| Formula | Symmetry | Method | Result |
|---|---|---|---|
| Pd5Ag | C2/m | hybrid DFT (HSE06) | unit cell volume 184.5 Å³; number of formula units Z 2 |
| TiRuRhIn | F-43m | DFT-PBEsol | unit cell volume 241.9 Å³; number of atoms in the cell 16 |
| hanawaltite (Hg7O3Cl2) | - | DFT (r2SCAN) | unit cell volume (48 atoms) 1092 Å³ |
| Fe5Ag4Ni | Pmmm, #47 | PET-OMat-S (machine-learned potential) | unit cell volume 142.6 Å³; number of atoms in the cell 10 |
| CaMgGe4O10 | Pmc21 | DFT-PBEsol | unit cell volume (Z = 2) 337.0 Å³; volume per atom 10.53 Å³ |
| Cu2TiS4 | Imma | DFT (r2SCAN) | unit cell volume (Z = 4) 497.6 Å³ |
| CuAl | P4mm, #99 | DFT-PBEsol | unit cell volume 105.7 Å³; number of atoms in the cell 8; volume per atom 13.21 Å³ |
| Ga3Al3Te2SeS3 | P31m, #157 | r²SCAN+D3(BJ) | unit cell volume 302.2 Å³; number of formula units Z 1 |
| TiTa3Zr2N6 | R32, #155 | optB86b-vdW | unit cell volume (hexagonal axes) 391.6 Å³; number of atoms in the cell 36 |
| brookite TiO2 | Pbca | DFT-PBEsol | unit cell volume 256.7 Å³; number of formula units Z 8; volume per atom 10.70 Å³ |
| Ag2BeGeTe4 | I-4, #82 | r²SCAN+rVV10 | unit cell volume 451.4 Å³; number of atoms in the cell 16 |
| NiCuAl2 | Fm-3m | DFT (r2SCAN) | unit cell volume 195.4 Å³; number of formula units Z 4 |